| formula | space group | functional | result |
|---|---|---|---|
| Ti6MnBi2 | P-62m, No. 189 | r2SCAN meta-GGA | 6p-projected electron count per Bi site in the occupied bands 3.8; centroid of the occupied Bi 6p PDOS (E_F = 0) -3.73 eV |
| YNi2Sn | P63/mmc, No. 194 | r2SCAN meta-GGA | 4d-projected electron count per Y site in the occupied bands 2.2; centroid of the occupied Y 4d PDOS (E_F = 0) -2.34 eV; 3d-projected electron count per Ni site in the occupied bands 8.9; centroid of the occupied Ni 3d PDOS (E_F = 0) -1.69 eV; 5s-projected electron count per Sn site in the occupied bands 1.3; centroid of the occupied Sn 5s PDOS (E_F = 0) -8.23 eV |
| La6CoIr2Au | R3 | r2SCAN meta-GGA | 5d-projected electron count per La site in the occupied bands 2.1; centroid of the occupied La 5d PDOS (E_F = 0) -2.06 eV; 4f-projected electron count per La site in the occupied bands 0.2; centroid of the occupied La 4f PDOS (E_F = 0) -1.92 eV; 3d-projected electron count per Co site in the occupied bands 8.0; centroid of the occupied Co 3d PDOS (E_F = 0) -1.52 eV |
| MgAuZn2 | Cmcm, No. 63 | r2SCAN meta-GGA | 5d-projected electron count per Au site in the occupied bands 9.8; centroid of the occupied Au 5d PDOS (E_F = 0) -5.39 eV; 3d-projected electron count per Zn site in the occupied bands 10; centroid of the occupied Zn 3d PDOS (E_F = 0) -7.60 eV |
| ScAl2B28 | P1, No. 1 | r2SCAN meta-GGA | 3d-projected electron count per Sc site in the occupied bands 1.6; centroid of the occupied Sc 3d PDOS (E_VBM = 0) -4.00 eV; 3p-projected electron count per Al site in the occupied bands 1.3; centroid of the occupied Al 3p PDOS (E_VBM = 0) -8.30 eV; 2p-projected electron count per B site in the occupied bands 2.4; centroid of the occupied B 2p PDOS (E_VBM = 0) -5.77 eV |
| Pd9ZnIn2 | P4/mmm, No. 123 | r2SCAN meta-GGA | 4d-projected electron count per Pd site in the occupied bands 9.4; centroid of the occupied Pd 4d PDOS (E_F = 0) -2.54 eV; 3d-projected electron count per Zn site in the occupied bands 10; centroid of the occupied Zn 3d PDOS (E_F = 0) -6.92 eV; 5s-projected electron count per In site in the occupied bands 1.1; centroid of the occupied In 5s PDOS (E_F = 0) -6.06 eV |
| scheelite-type bismuth orthoarsenate | - | r2SCAN meta-GGA | 6s-projected electron count per Bi site in the occupied bands 1.9; centroid of the occupied Bi 6s PDOS (E_VBM = 0) -8.01 eV; 6p-projected electron count per Bi site in the occupied bands 1.2; centroid of the occupied Bi 6p PDOS (E_VBM = 0) -4.30 eV; 4s-projected electron count per As site in the occupied bands 0.5; centroid of the occupied As 4s PDOS (E_VBM = 0) -8.78 eV |
| C12H10Cu3N36O2 | P-1, No. 2 | r2SCAN+rVV10 | 2p-projected electron count per N site in the occupied bands 3.4; centroid of the occupied N 2p PDOS (E_VBM = 0) -4.83 eV; 1s-projected electron count per H site in the occupied bands 0.4; centroid of the occupied H 1s PDOS (E_VBM = 0) -7.84 eV |